Compound; Symmetry; Theory; Real permittivity ε′ at 633 nm; Im(ε) at 633 nm
Mg4IrPd3; P4/mmm; r2SCAN; -11; 12
orthorhombic Hf₃MnIr₂; Cmmm, orthorhombic; r2SCAN; 9.4; 23
orthorhombic Sc₂Ge; Pnma, orthorhombic; r2SCAN; 4.4; 19
tetragonal RhSn₂; I4/mcm, tetragonal; r2SCAN; -1.1; 22
cubic MgHfPdIn; F4̄3m, cubic; r2SCAN; -1.4; 11
orthorhombic Rh₅Ir₃; Pmm2, orthorhombic; r2SCAN; -34; 38
LiLaSb2; P4/nmm; r²SCAN+rVV10; 7.6; 9.5
Ba2PtAuIn4; Amm2; r2SCAN; -0.93; 17
tetragonal EuRuRhGe₂; I4̄m2, tetragonal; r2SCAN; 3.2; 16
tetragonal Co₄IrGa₅; P4/mmm, tetragonal; r2SCAN; 2.5; 17
rhombohedral Ti₃Ru₄Si; R3̄m, rhombohedral; r2SCAN; 26; 40
cubic PdAgAuBi; F4̄3m, cubic; r2SCAN; 0.99; 39